Within r2SCAN meta-GGA, CdSc₂ [#139] is found to have a unit cell volume of 137.9 Å³ and a number of atoms in the cell of 6.

FeMo [#221] was studied in r2SCAN meta-GGA, where its unit cell volume equals 27.48 Å³ and its number of formula units Z equals 1.

Within r2SCAN meta-GGA, CsAgCl2 [P4/nmm] is found to have a unit cell volume of 254.0 Å³ and a number of atoms in the cell of 8.

Within PET-OMAD-S (machine-learned potential), As₄In₈N₃P [#156] is found to have a unit cell volume (Z = 1) of 363.8 Å³.